[PBEsol] orthorhombic InTaO4 (Cmmm), [010]–[100] shear strain: +3%: minimum optical phonon frequency ω_min at the Γ point (imaginary modes negative) = 38.92 cm^-1, ε_∞ (isotropic average) = 5.062, static refractive index n(0) averaged over directions = 2.250